- MgMnRh4Al2 in P4/mmm, No. 123: DFT (r2SCAN) bare plasma frequency ωpl 4.15 eV, RMS Fermi velocity 4.81 ×10⁵ m/s, ρλ 14.6 ×10⁻¹⁶ Ω m², lowest Drude plasma frequency 3.88 eV, max. plasma freq. 4.28 eV, resistivity–mean free path product along the best axis 13.8 ×10⁻¹⁶ Ω m²
- YAuNiGe2 in I-4m2, No. 119: PET-OMat-S (machine-learned potential) minimum optical phonon frequency ω_min at the Γ point (imaginary modes negative) 45.59 1/cm
- C8H5NO3 in P2_1/c, No. 14: r²SCAN+rVV10 shortest C–H distance 1.08 angstrom, shortest C–O distance 1.22 angstrom, shortest C–N distance 1.32 angstrom
- CaMg5P4 in P-3m1, No. 164: DFT (r2SCAN) mass per unit volume 2.321 g/cm^3, average distance from each atom to its closest neighbor 2.615 angstrom, lattice parameter a 4.182 angstrom, cell length c 13.48 angstrom, average distance from the P site to its 7 nearest neighbors 2.722 angstrom
- GaAl2N3 in Cm, No. 8, n-type conduction: HSE06+SOC thermoelectric power at 600 K and a carrier density of 1e+18 cm⁻³ -419 μV K⁻¹, thermoelectric power at 600 K and a carrier density of 1e+19 cm⁻³ -227 μV K⁻¹, thermoelectric power at 600 K and a carrier density of 1e+20 cm⁻³ -78 μV K⁻¹
- Ag6SnSb in Pmm2: DFT (r2SCAN) principal EFG component Vzz at the Sn site -1.62 ×10²¹ V/m², ηQ(Sn) 0.20, principal EFG component Vzz at the Sb site -3.05 ×10²¹ V/m², ηQ(Sb) 0.11, unsigned quadrupole coupling constant (QCC) of Sb 40.1 MHz, max. NQR freq. (Sb) 12.0 MHz
- CsSrTaS4 in P21/m: r²SCAN+rVV10 ΔHf -1.70 eV per atom
- MoTe2 monolayer/Sb(01-12) interface: r²SCAN+rVV10 unrelaxed interfacial cleavage energy 0.387 J m-2, monolayer–substrate separation 3.46 angstrom, contact work function 4.25 eV, vacuum level change (sheet-covered minus bare surface) 0.0591 eV
- Fr2TlF5 in P4/mmm: DFT (r2SCAN) cell volume per atom 25.6 Å³/atom
- CaVSi2O6 in C2/c, No. 15: r²SCAN+U theoretical smallest direct band-gap energy Eg,dir 2.52 eV
- Cs2Sc15In14Te31 in R3: r²SCAN+rVV10 net magnetization 0.00 μB/atom
- Pd2Ag5Ga in Pbam: DFT (r2SCAN) shortest Pd–Ga distance 2.57 angstrom, shortest Ag–Ag distance 2.77 angstrom
- Ac4O2S3F2 in P-3m1, No. 164: DFT (r2SCAN) phonon free energy at 50 K 37 meV atom⁻¹, phonon free energy at 100 K 33 meV atom⁻¹, phonon free energy at 200 K 16 meV atom⁻¹, phonon free energy at 298 K -12 meV atom⁻¹, phonon free energy at 600 K -138 meV atom⁻¹, phonon free energy at 1000 K -363 meV atom⁻¹
- NaMn3S6 in P-3m1, No. 164: r²SCAN+DMFT at 600 K with a fixed double counting magnetic-ion character at the poorer band edge in DMFT, set to 0 if gapless or if a wide band determines the gap 0.00 %
- Ti2Zn3In3 in Pmmm, No. 47: DFT (r2SCAN) Fermi-level density of states 0.34 per eV per atom
- ThPa2Fe in Cmcm, No. 63: DFT (r2SCAN) imaginary part of the interband dielectric function at 0.5 eV 152, imaginary part of the interband dielectric function at 0.75 eV 97, imaginary part of the interband dielectric function at 1 eV 65, imaginary part of the interband dielectric function at 1.25 eV 56, imaginary part of the interband dielectric function at 1.5 eV 46, imaginary part of the interband dielectric function at 2 eV 35